Calculated properties

We ran r²SCAN+rVV10 on Mg2HgS3 (Cc) and found that its unit cell volume (24 atoms) is 562.3 Å³.
When HfTiS<sub>2</sub>Se<sub>2</sub> (Cm) is calculated with rVV10, the unit cell volume is 272.5 Å³ and the number of formula units Z is 2.
When RaCaBr4 (C2/m) is calculated with r²SCAN, the unit cell volume is 427.3 Å³ and the number of atoms in the cell is 12.
When KAlTe<sub>2</sub> (C2/c) is calculated with HSE06, the unit-cell volume is 2322 Å³, the number of formula units Z is 16 and the volume per atom is 36.28 Å³.
We ran r²SCAN on Sn<sub>3</sub>SiGe (Imm2) and found that its cell volume is 581.2 Å³, its number of atoms in the cell is 20 and its volume per atom is 29.06 Å³.
We ran rigid-ion Morse (force field) on β-cristobalite silicon(IV) oxide (I-42d) (remark: doubtful) and found that its cell volume V is 204.1 Å³, its number of atoms in the cell is 12 and its volume per atom is 17.01 Å³.
When LiCa<sub>2</sub>Al (P4/mmm) is calculated with PBEsol, the unit cell volume is 109.4 Å³ and the number of formula units Z is 1.
We ran r²SCAN+rVV10 on K2NaAlF6 (Fm-3m) and found that its unit-cell volume (40 atoms) is 518.4 Å³ and its volume per atom is 12.96 Å³.